Simulation summary

KNaSe in Pnma, orthorhombic, holes by HSE06+SOC -> Seebeck coefficient (1e+18 cm⁻³ doping, 300 K) 591 μV K⁻¹, Seebeck coefficient (1e+19 cm⁻³ doping, 300 K) 395 μV K⁻¹, Seebeck coefficient (1e+20 cm⁻³ doping, 300 K) 216 μV K⁻¹, Seebeck coefficient (1e+21 cm⁻³ doping, 300 K) 76 μV K⁻¹
AgScHfS4 in Imma, orthorhombic, holes by HSE06+SOC -> Seebeck coefficient (1e+18 cm⁻³ doping, 300 K) 455 μV K⁻¹, Seebeck coefficient (1e+19 cm⁻³ doping, 300 K) 265 μV K⁻¹, Seebeck coefficient (1e+20 cm⁻³ doping, 300 K) 128 μV K⁻¹, Seebeck coefficient (1e+21 cm⁻³ doping, 300 K) 54 μV K⁻¹
HgCd2Te3 in Cc, monoclinic, electrons in the conduction band by r²SCAN+SOC (remark: The undoped crystal's own electrons and holes change the coefficient by 10 μV/K or more up to 10¹⁸ per cm³ at 900 K, and the second set's often at heavier doping and lower temperature too. Those values hang on the gap, and on giving electrons and holes the same relaxation time. r2SCAN usually makes a gap too narrow. HSE06 gives these bands a gap of 0.72 eV) -> Seebeck coefficient (1e+18 cm⁻³ doping, 300 K) -131 μV K⁻¹, Seebeck coefficient (1e+19 cm⁻³ doping, 300 K) -44 μV K⁻¹
K2Mg(NH2)4 in P21/c, monoclinic, electrons in the conduction band by HSE06+SOC -> Seebeck coefficient (1e+18 cm⁻³ doping, 300 K) -395 μV K⁻¹, Seebeck coefficient (1e+19 cm⁻³ doping, 300 K) -205 μV K⁻¹, Seebeck coefficient (1e+20 cm⁻³ doping, 300 K) -66 μV K⁻¹
Zn2VN3 in Cmc21, holes by HSE06+SOC -> Seebeck coefficient (1e+18 cm⁻³ doping, 300 K) 580 μV K⁻¹, Seebeck coefficient (1e+19 cm⁻³ doping, 300 K) 383 μV K⁻¹, Seebeck coefficient (1e+20 cm⁻³ doping, 300 K) 195 μV K⁻¹, Seebeck coefficient (1e+21 cm⁻³ doping, 300 K) 64 μV K⁻¹
PbB2O3F2 in P31m, holes by HSE06+SOC -> Seebeck coefficient (1e+18 cm⁻³ doping, 300 K) 678 μV K⁻¹, Seebeck coefficient (1e+19 cm⁻³ doping, 300 K) 480 μV K⁻¹, Seebeck coefficient (1e+20 cm⁻³ doping, 300 K) 288 μV K⁻¹, Seebeck coefficient (1e+21 cm⁻³ doping, 300 K) 134 μV K⁻¹
cubic beryllium nitride, holes by r²SCAN+SOC -> Seebeck coefficient (1e+18 cm⁻³ doping, 300 K) 651 μV K⁻¹, Seebeck coefficient (1e+19 cm⁻³ doping, 300 K) 453 μV K⁻¹, Seebeck coefficient (1e+20 cm⁻³ doping, 300 K) 258 μV K⁻¹, Seebeck coefficient (1e+21 cm⁻³ doping, 300 K) 91 μV K⁻¹
1T-titanium diselenide in P-3m1, trigonal, electrons in the conduction band by HSE06+SOC -> Seebeck coefficient (1e+18 cm⁻³ doping, 300 K) -16 μV K⁻¹, Seebeck coefficient (1e+19 cm⁻³ doping, 300 K) -17 μV K⁻¹, Seebeck coefficient (1e+20 cm⁻³ doping, 300 K) -28 μV K⁻¹, Seebeck coefficient (1e+21 cm⁻³ doping, 300 K) -48 μV K⁻¹
ThReB4 in Cmmm, holes by r²SCAN+SOC (remark: The undoped crystal's own electrons and holes change the coefficient by 10 μV/K or more up to 10²¹ per cm³ at 300 K, up to 10²¹ at 600 K and up to 10²¹ at 900 K, and the second set's often at heavier doping and lower temperature too. Those values, of which some even have their sign reversed, hang on the overlap, and on giving electrons and holes the same relaxation time. r2SCAN can close a real gap. HSE06 gives these bands no gap) -> Seebeck coefficient (1e+18 cm⁻³ doping, 300 K) -7 μV K⁻¹, Seebeck coefficient (1e+19 cm⁻³ doping, 300 K) -7 μV K⁻¹, Seebeck coefficient (1e+20 cm⁻³ doping, 300 K) -7 μV K⁻¹, Seebeck coefficient (1e+21 cm⁻³ doping, 300 K) -8 μV K⁻¹
Ga4TiO8 in C2/m, monoclinic, holes by r²SCAN+SOC (remark: The holes are so heavy that they may hop rather than move in bands, which the calculation assumes) -> Seebeck coefficient (1e+18 cm⁻³ doping, 300 K) 710 μV K⁻¹, Seebeck coefficient (1e+19 cm⁻³ doping, 300 K) 512 μV K⁻¹, Seebeck coefficient (1e+20 cm⁻³ doping, 300 K) 316 μV K⁻¹, Seebeck coefficient (1e+21 cm⁻³ doping, 300 K) 135 μV K⁻¹
InAlN2 in Pmc21, orthorhombic, electrons in the conduction band by r²SCAN+SOC -> Seebeck coefficient (1e+18 cm⁻³ doping, 300 K) -290 μV K⁻¹, Seebeck coefficient (1e+19 cm⁻³ doping, 300 K) -119 μV K⁻¹, Seebeck coefficient (1e+20 cm⁻³ doping, 300 K) -32 μV K⁻¹
Zr2SeS3 in Pmn21, holes by r²SCAN+SOC (remark: The undoped crystal's own electrons and holes change the coefficient by 10 μV/K or more up to 10¹⁸ per cm³ at 900 K, and the second set's often at heavier doping and lower temperature too. Those values hang on the gap, and on giving electrons and holes the same relaxation time. r2SCAN usually makes a gap too narrow. HSE06 gives these bands a gap of 1.45 eV) -> Seebeck coefficient (1e+18 cm⁻³ doping, 300 K) 519 μV K⁻¹, Seebeck coefficient (1e+19 cm⁻³ doping, 300 K) 329 μV K⁻¹, Seebeck coefficient (1e+20 cm⁻³ doping, 300 K) 171 μV K⁻¹, Seebeck coefficient (1e+21 cm⁻³ doping, 300 K) 49 μV K⁻¹
γ-erbium trihydride, holes by DFT-HSE06 -> Seebeck coefficient (1e+18 cm⁻³ doping, 300 K) 286 μV K⁻¹, Seebeck coefficient (1e+19 cm⁻³ doping, 300 K) 165 μV K⁻¹, Seebeck coefficient (1e+20 cm⁻³ doping, 300 K) 47 μV K⁻¹
tetragonal hafnium oxide, electrons in the conduction band by r²SCAN+SOC -> Seebeck coefficient (1e+18 cm⁻³ doping, 300 K) -539 μV K⁻¹, Seebeck coefficient (1e+19 cm⁻³ doping, 300 K) -344 μV K⁻¹, Seebeck coefficient (1e+20 cm⁻³ doping, 300 K) -165 μV K⁻¹, Seebeck coefficient (1e+21 cm⁻³ doping, 300 K) -51 μV K⁻¹
Ag8SF6 in R-3, rhombohedral, holes by HSE06+SOC -> Seebeck coefficient (1e+18 cm⁻³ doping, 300 K) 661 μV K⁻¹, Seebeck coefficient (1e+19 cm⁻³ doping, 300 K) 464 μV K⁻¹, Seebeck coefficient (1e+20 cm⁻³ doping, 300 K) 273 μV K⁻¹, Seebeck coefficient (1e+21 cm⁻³ doping, 300 K) 120 μV K⁻¹
TaPtAl in F-43m, cubic, holes by HSE06+SOC -> Seebeck coefficient (1e+18 cm⁻³ doping, 300 K) 588 μV K⁻¹, Seebeck coefficient (1e+19 cm⁻³ doping, 300 K) 390 μV K⁻¹, Seebeck coefficient (1e+20 cm⁻³ doping, 300 K) 198 μV K⁻¹, Seebeck coefficient (1e+21 cm⁻³ doping, 300 K) 46 μV K⁻¹
MoAlB MAB phase, electrons in the conduction band by r²SCAN+SOC (remark: The undoped crystal's own electrons and holes change the coefficient by 10 μV/K or more up to 10²¹ per cm³ at 300 K, up to 10²¹ at 600 K and up to 10²¹ at 900 K, and the second set's often at heavier doping and lower temperature too. Those values hang on the overlap, and on giving electrons and holes the same relaxation time. r2SCAN can close a real gap. HSE06 gives these bands no gap) -> Seebeck coefficient (1e+18 cm⁻³ doping, 300 K) -13 μV K⁻¹, Seebeck coefficient (1e+19 cm⁻³ doping, 300 K) -13 μV K⁻¹, Seebeck coefficient (1e+20 cm⁻³ doping, 300 K) -12 μV K⁻¹, Seebeck coefficient (1e+21 cm⁻³ doping, 300 K) -10 μV K⁻¹
lead(IV) sulfide in Pa-3, cubic, holes by HSE06+SOC -> Seebeck coefficient (1e+18 cm⁻³ doping, 300 K) 383 μV K⁻¹, Seebeck coefficient (1e+19 cm⁻³ doping, 300 K) 198 μV K⁻¹, Seebeck coefficient (1e+20 cm⁻³ doping, 300 K) 78 μV K⁻¹
PdSb2F12 in P-1, holes by r²SCAN+SOC (remark: The undoped crystal's own electrons and holes change the coefficient by 10 μV/K or more up to 10¹⁹ per cm³ at 600 K and up to 10²⁰ at 900 K, and the second set's often at heavier doping and lower temperature too. Those values, of which some even have their sign reversed, hang on the gap, and on giving electrons and holes the same relaxation time. r2SCAN usually makes a gap too narrow. HSE06 gives these bands a gap of 2.87 eV; The holes are so heavy that they may hop rather than move in bands, which the calculation assumes) -> Seebeck coefficient (1e+18 cm⁻³ doping, 300 K) 790 μV K⁻¹, Seebeck coefficient (1e+19 cm⁻³ doping, 300 K) 592 μV K⁻¹, Seebeck coefficient (1e+20 cm⁻³ doping, 300 K) 393 μV K⁻¹, Seebeck coefficient (1e+21 cm⁻³ doping, 300 K) 188 μV K⁻¹
In2SeS2 in I41md, tetragonal, electrons in the conduction band by r²SCAN+SOC -> Seebeck coefficient (1e+18 cm⁻³ doping, 300 K) -332 μV K⁻¹, Seebeck coefficient (1e+19 cm⁻³ doping, 300 K) -150 μV K⁻¹, Seebeck coefficient (1e+20 cm⁻³ doping, 300 K) -42 μV K⁻¹
stibnite Sb2S3 in Pnma, holes by r²SCAN+SOC -> Seebeck coefficient (1e+18 cm⁻³ doping, 300 K) 549 μV K⁻¹, Seebeck coefficient (1e+19 cm⁻³ doping, 300 K) 357 μV K⁻¹, Seebeck coefficient (1e+20 cm⁻³ doping, 300 K) 197 μV K⁻¹, Seebeck coefficient (1e+21 cm⁻³ doping, 300 K) 73 μV K⁻¹
SrIn2 in P63/mmc, hexagonal, electrons in the conduction band by r²SCAN+SOC (remark: The undoped crystal's own electrons and holes change the coefficient by 10 μV/K or more up to 10²⁰ per cm³ at 300 K, up to 10²¹ at 600 K and up to 10²¹ at 900 K, and the second set's often at heavier doping and lower temperature too. Those values hang on the overlap, and on giving electrons and holes the same relaxation time. r2SCAN can close a real gap. HSE06 gives these bands no gap) -> Seebeck coefficient (1e+18 cm⁻³ doping, 300 K) -21 μV K⁻¹, Seebeck coefficient (1e+19 cm⁻³ doping, 300 K) -21 μV K⁻¹, Seebeck coefficient (1e+20 cm⁻³ doping, 300 K) -24 μV K⁻¹, Seebeck coefficient (1e+21 cm⁻³ doping, 300 K) -35 μV K⁻¹
ZnIn2Te2S2 in P1, triclinic, electrons in the conduction band by HSE06+SOC -> Seebeck coefficient (1e+18 cm⁻³ doping, 300 K) -277 μV K⁻¹, Seebeck coefficient (1e+19 cm⁻³ doping, 300 K) -105 μV K⁻¹, Seebeck coefficient (1e+20 cm⁻³ doping, 300 K) -37 μV K⁻¹
lanthanum indate in P63/mmc, hexagonal, holes by r²SCAN+SOC -> Seebeck coefficient (1e+18 cm⁻³ doping, 300 K) 819 μV K⁻¹, Seebeck coefficient (1e+19 cm⁻³ doping, 300 K) 621 μV K⁻¹, Seebeck coefficient (1e+20 cm⁻³ doping, 300 K) 423 μV K⁻¹, Seebeck coefficient (1e+21 cm⁻³ doping, 300 K) 226 μV K⁻¹
AgBiCr4O14 in I4, tetragonal, holes by r²SCAN+SOC (remark: The holes are so heavy that they may hop rather than move in bands, which the calculation assumes) -> Seebeck coefficient (1e+18 cm⁻³ doping, 300 K) 767 μV K⁻¹, Seebeck coefficient (1e+19 cm⁻³ doping, 300 K) 568 μV K⁻¹, Seebeck coefficient (1e+20 cm⁻³ doping, 300 K) 369 μV K⁻¹, Seebeck coefficient (1e+21 cm⁻³ doping, 300 K) 160 μV K⁻¹
BiAsSe3 in P21/m, electrons by HSE06+SOC -> Seebeck coefficient (1e+18 cm⁻³ doping, 300 K) -382 μV K⁻¹, Seebeck coefficient (1e+19 cm⁻³ doping, 300 K) -194 μV K⁻¹, Seebeck coefficient (1e+20 cm⁻³ doping, 300 K) -79 μV K⁻¹, Seebeck coefficient (1e+21 cm⁻³ doping, 300 K) -35 μV K⁻¹
Sr6ZrO8 in Fm-3m, cubic, electrons in the conduction band by r²SCAN+SOC -> Seebeck coefficient (1e+18 cm⁻³ doping, 300 K) -493 μV K⁻¹, Seebeck coefficient (1e+19 cm⁻³ doping, 300 K) -307 μV K⁻¹, Seebeck coefficient (1e+20 cm⁻³ doping, 300 K) -167 μV K⁻¹, Seebeck coefficient (1e+21 cm⁻³ doping, 300 K) -55 μV K⁻¹
Bi2Sn2Se5 in P-3m1, trigonal, holes by HSE06+SOC -> Seebeck coefficient (1e+18 cm⁻³ doping, 300 K) 332 μV K⁻¹, Seebeck coefficient (1e+19 cm⁻³ doping, 300 K) 328 μV K⁻¹, Seebeck coefficient (1e+20 cm⁻³ doping, 300 K) 172 μV K⁻¹, Seebeck coefficient (1e+21 cm⁻³ doping, 300 K) 57 μV K⁻¹
ScPtP in Pnma, electrons by r²SCAN+SOC (remark: The undoped crystal's own electrons and holes change the coefficient by 10 μV/K or more up to 10²⁰ per cm³ at 300 K, up to 10²⁰ at 600 K and up to 10²¹ at 900 K, and the second set's often at heavier doping and lower temperature too. Those values hang on the overlap, and on giving electrons and holes the same relaxation time. r2SCAN can close a real gap. HSE06 gives these bands no gap) -> Seebeck coefficient (1e+18 cm⁻³ doping, 300 K) -4 μV K⁻¹, Seebeck coefficient (1e+19 cm⁻³ doping, 300 K) -5 μV K⁻¹, Seebeck coefficient (1e+20 cm⁻³ doping, 300 K) -13 μV K⁻¹, Seebeck coefficient (1e+21 cm⁻³ doping, 300 K) -22 μV K⁻¹
MgSb2Se4 in C2/m, monoclinic, electrons in the conduction band by HSE06+SOC -> Seebeck coefficient (1e+18 cm⁻³ doping, 300 K) -348 μV K⁻¹, Seebeck coefficient (1e+19 cm⁻³ doping, 300 K) -166 μV K⁻¹, Seebeck coefficient (1e+20 cm⁻³ doping, 300 K) -57 μV K⁻¹
Be2SnSiAs4 in I-4, tetragonal, electrons in the conduction band by HSE06+SOC -> Seebeck coefficient (1e+18 cm⁻³ doping, 300 K) -355 μV K⁻¹, Seebeck coefficient (1e+19 cm⁻³ doping, 300 K) -173 μV K⁻¹, Seebeck coefficient (1e+20 cm⁻³ doping, 300 K) -64 μV K⁻¹, Seebeck coefficient (1e+21 cm⁻³ doping, 300 K) -41 μV K⁻¹
BaPdO3 in P63mc, hexagonal, holes by r²SCAN+SOC -> Seebeck coefficient (1e+18 cm⁻³ doping, 300 K) 767 μV K⁻¹, Seebeck coefficient (1e+19 cm⁻³ doping, 300 K) 569 μV K⁻¹, Seebeck coefficient (1e+20 cm⁻³ doping, 300 K) 370 μV K⁻¹, Seebeck coefficient (1e+21 cm⁻³ doping, 300 K) 169 μV K⁻¹